DFT results

Within r²SCAN, Sc2Si (Pnma) is found to have a magnetisation μ0M of 0.35 T and a spin polarization at EF of -13 %. monoclinic Pb6S5Te (C2/m) was studied in r²SCAN, where its calculated maximum gap around the Fermi energy equals 0.713 eV and its calculated HOMO-LUMO gap equals 0.713 eV.